Calculated properties

a-Al0.68Si0.32O1.66 | r2SCAN (remark: a learned potential made the glass) | energy of formation (E_form) -3.031 eV per atom